Calculated properties

Mg14MnSn (Amm2) was studied in r2SCAN, where its second-order elastic constant C44 equals 22.2 GPa, its second-order elastic constant C55 equals 22.8 GPa and its second-order elastic constant C66 equals 21.6 GPa.
LiSr2TcH6 (P-3m1) was studied in r2SCAN, where its second-order elastic constant C11 equals 109 GPa, its second-order elastic constant C12 equals 27.2 GPa, its second-order elastic constant C13 equals -0.1 GPa, its second-order elastic constant C33 equals 80.6 GPa, its second-order elastic constant C44 equals 8.4 GPa and its second-order elastic constant C14 equals 2.4 GPa.
Within r2SCAN, Sn5La4Si2 (P2/m) is found to have a second-order elastic constant C11 of 99.8 GPa, a second-order elastic constant C12 of 42.5 GPa, a second-order elastic constant C13 of 43.4 GPa, a second-order elastic constant C22 of 101 GPa, a second-order elastic constant C23 of 43.7 GPa and a second-order elastic constant C33 of 98.9 GPa.
Within r2SCAN, NbIr (Pmma) is found to have a second-order elastic constant C11 of 440 GPa, a second-order elastic constant C12 of 187 GPa, a second-order elastic constant C13 of 193 GPa, a second-order elastic constant C22 of 450 GPa, a second-order elastic constant C23 of 170 GPa and a second-order elastic constant C33 of 461 GPa.
Within r2SCAN, Sc4In3 (R-3) is found to have a second-order elastic constant C15 of 17.8 GPa.
Within r2SCAN, CuNiFeGe2 (Pmma) is found to have a second-order elastic constant C11 of 256 GPa, a second-order elastic constant C12 of 83.0 GPa, a second-order elastic constant C13 of 73.9 GPa, a second-order elastic constant C22 of 254 GPa, a second-order elastic constant C23 of 89.0 GPa and a second-order elastic constant C33 of 246 GPa.
Within r²SCAN+rVV10, Bi4InS7 (Cm) is found to have a second-order elastic constant C11 of 67.3 GPa, a second-order elastic constant C12 of 44.1 GPa, a second-order elastic constant C13 of 30.3 GPa, a second-order elastic constant C22 of 58.8 GPa, a second-order elastic constant C23 of 30.0 GPa and a second-order elastic constant C33 of 64.9 GPa.
Within r2SCAN, Pt3IrO8 (P63mc) is found to have a second-order elastic constant C11 of 279 GPa, a second-order elastic constant C12 of 131 GPa, a second-order elastic constant C13 of 103 GPa, a second-order elastic constant C33 of 165 GPa and a second-order elastic constant C44 of 57.8 GPa.
Within r2SCAN, Zn2Si2AsP3 (C2) is found to have a second-order elastic constant C44 of 71.1 GPa, a second-order elastic constant C55 of 50.4 GPa, a second-order elastic constant C66 of 73.7 GPa, a second-order elastic constant C15 of -17.7 GPa, a second-order elastic constant C25 of 2.3 GPa and a second-order elastic constant C35 of 16.3 GPa.
Within r²SCAN+rVV10, ZrLa4As5 (I4) is found to have a second-order elastic constant C11 of 174 GPa, a second-order elastic constant C12 of 43.5 GPa, a second-order elastic constant C13 of 24.8 GPa, a second-order elastic constant C33 of 164 GPa, a second-order elastic constant C44 of 33.4 GPa and a second-order elastic constant C66 of 51.8 GPa.
Within r2SCAN, La2MgMnSe5 (Cmc21) is found to have a second-order elastic constant C44 of 23.5 GPa, a second-order elastic constant C55 of 33.2 GPa and a second-order elastic constant C66 of 31.0 GPa.
ordered Hg0.5Cd0.5S (Pna2_1) was studied in r²SCAN+rVV10 and r²SCAN, where its second-order elastic constant C44 equals 12.4 GPa, its second-order elastic constant C55 equals 12.2 GPa and its second-order elastic constant C66 equals 13.6 GPa.
Mg2TeS (P3m1) was studied in r²SCAN+rVV10 and r²SCAN, where its second-order elastic constant C11 equals 70.1 GPa, its second-order elastic constant C12 equals 37.4 GPa, its second-order elastic constant C13 equals 32.3 GPa, its second-order elastic constant C33 equals 73.3 GPa, its second-order elastic constant C44 equals 13.5 GPa and its second-order elastic constant C14 equals -1.8 GPa.
RhTb6Br10 (P-1) was studied in r²SCAN+rVV10, where its second-order elastic constant C24 equals 0.5 GPa, its second-order elastic constant C25 equals -1.0 GPa, its second-order elastic constant C26 equals -7.4 GPa, its second-order elastic constant C34 equals -9.6 GPa, its second-order elastic constant C35 equals -6.1 GPa and its second-order elastic constant C36 equals 0.8 GPa.
Ni2Ca3Si4 (C2/m) was studied in r2SCAN, where its second-order elastic constant C44 equals 50.5 GPa, its second-order elastic constant C55 equals 36.9 GPa, its second-order elastic constant C66 equals 44.8 GPa, its second-order elastic constant C15 equals 5.0 GPa, its second-order elastic constant C25 equals -21.9 GPa and its second-order elastic constant C35 equals 3.0 GPa.
Within r2SCAN, NbTi2Te (P4/mmm) is found to have a second-order elastic constant C11 of 221 GPa, a second-order elastic constant C12 of 96.2 GPa, a second-order elastic constant C13 of 70.5 GPa, a second-order elastic constant C33 of 289 GPa, a second-order elastic constant C44 of 57.8 GPa and a second-order elastic constant C66 of 70.9 GPa.